At the r2SCAN level, YNbSn in P4/nmm shows a mean Bader atomic volume of yttrium of 17.8 Å^3, a mean Bader atomic volume of niobium of 20.1 Å^3 and a mean Bader atomic volume of tin of 34.1 Å^3.
At the r2SCAN level, SrIrCu2 in R3m shows a mean Bader atomic volume of strontium of 20.6 Å^3, a mean Bader atomic volume of iridium of 27.0 Å^3 and a mean Bader atomic volume of copper of 17.2 Å^3.
At the r2SCAN level, W2CoIr9 in P4/mmm shows a mean Bader atomic volume of tungsten of 11.7 Å^3, a mean Bader atomic volume of cobalt of 9.7 Å^3 and a mean Bader atomic volume of iridium of 15.3 Å^3.
At the r²SCAN+rVV10 level, FeNb$_3$Se$_{10}$ in Pm, no. 6 shows a mean Bader atomic volume of iron of 11.3 Å^3, a mean Bader atomic volume of niobium of 13.0 Å^3 and a mean Bader atomic volume of selenium of 25.9 Å^3.
According to r2SCAN, Ba$_2$VH$_6$ in Fm$\bar{3}$m, no. 225 has a mean Bader atomic volume of barium of 26.4 Å^3, a mean Bader atomic volume of vanadium of 11.7 Å^3 and a mean Bader atomic volume of hydrogen of 11.4 Å^3.
At the r2SCAN level, La$_6$Ga$_2$Si in Immm, no. 71 shows a mean Bader atomic volume of lanthanum of 30.0 Å^3, a mean Bader atomic volume of gallium of 29.3 Å^3 and a mean Bader atomic volume of silicon of 38.9 Å^3.
At the r2SCAN level, Zn$_2$Sn in Imm2, no. 44 shows a mean Bader atomic volume of zinc of 16.0 Å^3 and a mean Bader atomic volume of tin of 26.5 Å^3.
According to r2SCAN, SrNbF6 in R-3m has a mean Bader atomic volume of strontium of 17.9 Å^3, a mean Bader atomic volume of niobium of 10.6 Å^3 and a mean Bader atomic volume of fluorine of 17.6 Å^3.